Within PET-OMAD-S (machine-learned potential), ZrTa in P4/nmm is found to have a cell volume V of 79.29 Å³, a number of formula units Z of 2 and a volume per atom of 19.82 Å³.

Within PBEsol, Th3P4-type La3Te4 is found to have a volume of the unit cell (Z = 4) of 864.1 Å³ and a volume per atom of 30.86 Å³.

Ho3PON4 in I4/mcm was studied in r2SCAN+rVV10, where its conventional cell volume equals 414.4 Å³ and its number of atoms in the cell equals 36.

Within PBE0, CaSiF6 in Fm-3m is found to have a volume of the conventional unit cell of 491.2 Å³ and a number of atoms in the cell of 32.

Sc5Au4In in P4/mmm was studied in PBEsol, where its unit-cell volume equals 194.7 Å³ and its number of atoms in the cell equals 10.

Al2O3 in R3m was studied in PBE, where its cell volume V (hexagonal axes, 15 atoms) equals 140.3 Å³.

Within PET-MAD-S 1.6 (machine-learned potential), rock-salt CsCl is found to have a cell volume V of 341.2 Å³ and a number of formula units Z of 4.

Within r2SCAN, BaIr2GeAs in I4mm is found to have a volume of the unit cell of 217.3 Å³, a number of atoms in the cell of 10 and a volume per atom of 21.73 Å³.

TaPt3 in Pm-3m was studied in PBEsol, where its unit-cell volume (Z = 1) equals 61.71 Å³.

Within GFN1-xTB (tight binding), SiN2 in Pa-3 is found to have a cell volume (12 atoms) of 92.43 Å³.

CdZnSeS in P222 was studied in r2SCAN, where its unit cell volume (16 atoms) equals 382.4 Å³ and its volume per atom equals 23.90 Å³.

Ca7Zn8Os(CO3)16 in R-3 was studied in r2SCAN, where its unit-cell volume (hexagonal axes) equals 2522 Å³, its number of formula units Z equals 3 and its volume per atom equals 10.51 Å³.

PbTiAs2O8 in C2/m was studied in HSE06, where its cell volume V (Z = 2) equals 342.8 Å³.

Within r2SCAN, Na2SrSnI6 in P21/m is found to have a volume of the conventional unit cell of 990.8 Å³ and a number of formula units Z of 2.

Within r2SCAN, Ca4Ir4Ga2SiGe in I4mm is found to have a cell volume of 492.0 Å³, a number of formula units Z of 2 and a volume per atom of 20.50 Å³.

Within r2SCAN+rVV10, LiTl2VO4 in Cmc21 is found to have a cell volume V of 512.0 Å³, a number of atoms in the cell of 32 and a volume per atom of 16.00 Å³.

Within AM05, Na2YBiTe4 in P2/m is found to have a unit cell volume of 256.1 Å³ and a number of formula units Z of 1.

Within rev-vdW-DF2, Ge3Ga2Te6 in R3m is found to have a unit cell volume (hexagonal axes, Z = 3) of 899.6 Å³.

Within r2SCAN+SOC, FeB2 in P63/mmc is found to have a unit cell volume of 45.05 Å³, a number of atoms in the cell of 6 and a volume per atom of 7.509 Å³.

Within PBEsol, MgBeSe2 in Cm is found to have a unit cell volume of 337.3 Å³ and a number of atoms in the cell of 16.

BaLa3Ag4 in P4/mmm was studied in r2SCAN, where its volume of the unit cell (Z = 1) equals 232.2 Å³ and its volume per atom equals 29.03 Å³.

Within r2SCAN, Mo3BN5 in P1 is found to have a unit cell volume (72 atoms) of 821.5 Å³ and a volume per atom of 11.41 Å³.

La3NBr3 in I4132 was studied in r2SCAN+rVV10, where its conventional cell volume (56 atoms) equals 1478 Å³.

Within r2SCAN, Ba3RhSe5 in P63/mcm is found to have a unit cell volume (18 atoms) of 506.9 Å³ and a volume per atom of 28.16 Å³.